When rock-salt NaH is calculated with HSE06@PBE, the calculated E_gap is 4.85 eV.

When Be4Te3Se (P-43m) is calculated with rSCAN, the alloy formation enthalpy from the F-43m parent compounds BeTe and BeSe is 30.10 meV atom⁻¹.

When magnesium in Al15Ga18In3N36 is calculated with HSE06 with charge correction, and PBE+U band edges corrected to HSE06, the E_t − E_v is 0.4206 eV and the photoluminescence (PL) transition energy is 2.90 eV.

We ran r2SCAN+rVV10 on triclinic NaAs3O4Cl2 (P1) and found that its crystal density is 3.84 g/cc, its formation energy ΔE_cp relative to the most competing phases is 53 meV atom⁻¹ and its cohesive energy (E_coh) is 3.80 eV per atom.